We ran r2SCAN+rVV10 on Ba3Zr2S7 (Cmmm, no. 65) and found that its shortest Zr–S bond length is 2.45 Å and its shortest Ba–S bond length is 3.28 Å. We ran DFT (r2SCAN) on Ni5ZnAl6 (Cmmm, no. 65) and found that its shortest Ni–Al bond length is 2.44 Å and its shortest Zn–Al bond length is 2.55 Å. When Pd3CuAu (C2/c, no. 15) is calculated with DFT (r2SCAN), the shortest Pd–Cu bond length is 2.72 Å, the shortest Cu–Au bond length is 2.73 Å and the shortest Pd–Pd distance is 2.73 Å. We ran r2SCAN+rVV10 on K2TiI4Cl2 (C2/m, no. 12) and found that its shortest Ti–Cl bond length is 2.31 Å, its shortest Ti–I bond length is 2.78 Å and its shortest K–Cl bond length is 3.26 Å. When Na2TlPuI6 (R3, no. 146) is calculated with r2SCAN+rVV10, the shortest Pu–I bond length is 3.10 Å, the shortest Na–I bond length is 3.15 Å and the shortest Tl–I bond length is 3.38 Å. We ran DFT (r2SCAN) on CAS2 (P-1, no. 2) and found that its shortest Si–O bond length is 1.59 Å, its shortest Al–O bond length is 1.71 Å and its shortest Ca–O bond length is 2.30 Å. When Mn24Co5 (P1, no. 1) is calculated with DFT (r2SCAN), the shortest Mn–Mn distance is 2.23 Å and the shortest Mn–Co bond length is 2.56 Å. We ran r2SCAN+rVV10 on strontium dithionate (R3, no. 146) and found that its shortest S–O bond length is 1.46 Å and its shortest Sr–O bond length is 2.51 Å. We ran DFT (r2SCAN) on NaGdRhH6 (F-43m, no. 216) and found that its shortest Rh–H bond length is 1.70 Å, its shortest Gd–H bond length is 2.50 Å and its shortest Na–H bond length is 2.50 Å. When Ba3Bi2 (R-3c, no. 167) is calculated with r2SCAN+rVV10, the shortest Ba–Bi bond length is 3.48 Å. When Y3AuIn3 (C2/m) is calculated with DFT (r2SCAN), the shortest Au–In bond length is 2.73 Å, the shortest In–In distance is 2.87 Å, the shortest Y–In bond length is 3.13 Å and the shortest Y–Au bond length is 3.15 Å. We ran DFT (r2SCAN) on La3LuZr4O14 (R-3m) and found that its shortest Zr–O bond length is 2.10 Å, its shortest Lu–O bond length is 2.17 Å and its shortest La–O bond length is 2.37 Å.